Calculated properties

With r2SCAN meta-GGA, we obtain for Hg2Ru6Ta11 (I4/mmm, no. 139) a M_tot per f.u. of 0.00 μB.